| formula | space group | system | functional | remark | result | experiment |
|---|---|---|---|---|---|---|
| amorphous Ge18Se70Te12 | - | - | r2SCAN+rVV10 | a learned potential made the glass | phonon heat capacity Cv(500 K) in the harmonic approximation 0.293 J g⁻¹ K⁻¹; phonon heat capacity Cv(600 K) in the harmonic approximation 0.294 J g⁻¹ K⁻¹ | - |
| trigonal V10Si6C | No. 162 | - | r²SCAN | - | average V Bader charge 0.93 e; average Si Bader charge -1.25 e; average C Bader charge -1.76 e | - |
| AuSn4(110) (Ccce) on BaSe(100) (Fm-3m), lattice match 2 | - | - | r2SCAN+rVV10 | this method failed a lab check: work of separation | separation work 0.563 J m⁻² | - |
| CdAl2O4 | P21/m | +2% biaxial strain in the (001) plane, other dimensions held | PET-MAD-S 1.6 (machine-learned potential) | - | E(ε) − E(0) 10.61 meV/atom; average in-plane stress (tensile positive) 7.879 GPa | - |
| trigonal Fr3Rb(TeO3)2 | No. 164 | - | r2SCAN+rVV10 | - | V/N 25.8 Å^3/atom | - |
| monoclinic Al4(P2S6)3 | No. 5 | point defect H_{i}, in the growth that favours it most | r2SCAN+rVV10 with HSE06 band edges | - | formation energy at the VBM for charge state +1 -0.30 eV; formation energy at the VBM for charge state 0 1.81 eV; formation energy at the VBM for charge state -1 3.44 eV | - |
| orthorhombic-I HfO2 | Pbca | Nb on Hf's site | r2SCAN with HSE06 band edges | - | acceptor ionization energy (0/-) 4.33 eV | - |
| orthorhombic Ca5Ga2Sb6 | No. 55 | - | HSE06 with spin–orbit coupling | - | thermopower S (undoped, c direction, 300 K) -31 μV/K; thermopower S (undoped, c direction, 600 K) -16 μV/K; thermopower S (undoped, c direction, 900 K) -2 μV/K | - |
| triclinic C9H12BrNO3S | No. 2 | - | r2SCAN+rVV10 | - | N 2p PDOS per atom integrated over occupied states 3.5; occupied N 2p band center relative to the valence band maximum -3.89 eV; S 3p PDOS per atom integrated over occupied states 1.5; occupied S 3p band center relative to the valence band maximum -6.48 eV; Br 4p PDOS per atom integrated over occupied states 5.1; occupied Br 4p band center relative to the valence band maximum -1.39 eV | - |
| Cs2Mn3Te4 | Ibam | - | HSE | - | theoretical VBM–CBM gap 2.82 eV | - |
| orthorhombic Er3SiO4(SeO3)2F | No. 52 | - | r²SCAN | - | Er 5d PDOS per atom integrated over occupied states 1.1; occupied Er 5d band center relative to the valence band maximum -3.05 eV; Si 3p PDOS per atom integrated over occupied states 0.9; occupied Si 3p band center relative to the valence band maximum -3.53 eV; Se 4p PDOS per atom integrated over occupied states 2.1; occupied Se 4p band center relative to the valence band maximum -4.78 eV | - |
| Co5Pd | C2/m | - | r²SCAN | - | V/N 11.6 Å^3/atom | - |
| orthorhombic BiMg2O4 | No. 17 | (110) slab | r²SCAN | - | surface ionization energy 5.04 eV | - |
| NiAs-type scandium monotelluride | - | - | PBEsol with spin–orbit coupling | - | intrinsic resistivity at 300 K 46.0 μΩ·cm | - |
| monoclinic lead titanate | No. 13 | - | r²SCAN | - | energy above the convex hull 52 meV/atom; cohesive energy (E_coh) 5.70 eV per atom; mass per unit volume 5.90 g/cm^3; heat of formation with spin-orbit effects included -2.434 eV per atom | PbTiO3 (P4mm): density 7.72 g/cm³ (ceramic); PbTiO3 (macedonite, P4mm): formation enthalpy -1198.7 kJ/mol (298.15 K) |
| tetragonal BaCuP | No. 109 | - | r²SCAN | - | hole effective mass in the ab plane 2.9 mₑ; hole effective mass along the c axis 0.19 mₑ | - |
| K2Cu(SO4)Cl2 | Pnma | - | r²SCAN | - | volume magnetization μ0M 0.061 T | - |
| triclinic Cs4Se2TeS3 | No. 1 | P1 order with 25% unlike pairs | GGA-PBEsol | doubtful: a label or description may not fit the structure that was computed | energy per atom referenced to the P1-ordered phase with 75% unlike pairs -0.002 meV/atom | - |
| tetragonal La2Ni4InAs3 | No. 115 | - | r²SCAN | - | mean atoms-in-molecules (AIM) basin volume for La 20.8 Å3; mean atoms-in-molecules (AIM) basin volume for Ni 14.0 Å3; mean atoms-in-molecules (AIM) basin volume for In 18.7 Å3; mean atoms-in-molecules (AIM) basin volume for As 20.2 Å3 | - |
| orthorhombic Y2RhCu3 | No. 69 | - | r²SCAN | - | real part of the relative permittivity at 633 nm -3.7; dielectric loss factor ε″ at 633 nm wavelength 21 | - |
| SrNiCoF6 | P-31c | - | r2SCAN+U | - | per-axis rms displacement of Sr atoms from equilibrium at 0 K 0.042 angstrom; per-axis rms displacement of Ni atoms from equilibrium at 0 K 0.043 angstrom; per-axis rms displacement of Co atoms from equilibrium at 0 K 0.044 angstrom; per-axis rms displacement of F atoms from equilibrium at 0 K 0.066 angstrom | - |
| Pr(OH)3 | P63/m | electrons | r2SCAN with spin–orbit coupling | - | thermoelectric power at 300 K and a carrier density of 1e+18 cm⁻³ -425 μV/K; thermoelectric power at 300 K and a carrier density of 1e+19 cm⁻³ -233 μV/K; thermoelectric power at 300 K and a carrier density of 1e+20 cm⁻³ -80 μV/K; thermoelectric power at 300 K and a carrier density of 1e+21 cm⁻³ -19 μV/K | - |
| FePt(101) (P4/mmm) on IrF3(11-20) (R-3c) | - | - | r2SCAN+rVV10 | - | minimum atom–atom distance between film and substrate 1.88 angstrom; interfacial dipole energy -2.51 eV | - |
| orthorhombic Mg2Pd3Al | No. 65 | - | r²SCAN | - | density of states at the Fermi level 0.38 per eV per atom | - |
| orthorhombic BaSrFeO4 | No. 63 | - | r2SCAN+U | - | iron site moment 3.49 μB | - |
| tetragonal YFeO4 | No. 141 | at 600 K | r2SCAN+U | - | κ_lat 3.9 W m-1 K-1; lattice contribution to thermal conductivity in the isotopically pure limit 3.9 W m-1 K-1; polycrystalline lattice thermal conductivity (100 nm grain size) 3.3 W m-1 K-1; lattice thermal diffusivity αL 1.3 mm²/s; CV/V 2.91 MJ/(m³ K); mode-heat-capacity-weighted average anharmonic linewidth as a percentage of frequency 4.9 | - |
| orthorhombic MgZnMoO4 | No. 74 | - | r2SCAN+U | - | VB1–VB2 splitting in the spin channel of the VBM 0.93 eV | - |
| AlSbO4 | P21 | - | HISS+SOC | - | theoretical Eg^dir 6.212 eV | - |
| orthorhombic TiP2S6 | No. 43 | hole transport | r2SCAN with spin–orbit coupling | - | thermoelectric power at 600 K and a carrier density of 1e+18 cm⁻³ 727 μV/K; thermoelectric power at 600 K and a carrier density of 1e+19 cm⁻³ 529 μV/K; thermoelectric power at 600 K and a carrier density of 1e+20 cm⁻³ 330 μV/K; thermoelectric power at 600 K and a carrier density of 1e+21 cm⁻³ 131 μV/K | - |
| monoclinic Cs12Cu5V6O24 | No. 12 | - | r2SCAN+U | the magnetic order is undecided | maximum on-site magnetic moment 0.61 μB; volume magnetization μ0M 0.01 T; energy of the lowest non-ferromagnetic order relative to the ferromagnetic state 0.0 meV per magnetic atom | - |
| MgWO4(010) (wolframite type) covered by Pt(001) | - | - | r2SCAN+rVV10 | this method failed a lab check: a work of adhesion's change between two substrates | ideal work of separation (W_sep) 0.75 J m⁻²; min(W_sep, 2γ_metal) 0.75 J m⁻²; wetting angle θ 134 degrees | - |
| rhombohedral K4CdBi2 | No. 166 | point defect Vac_{Cd}⁰, 28-atom cell, from the pure elements | r2SCAN+D4 | - | E_form 1.10 eV | - |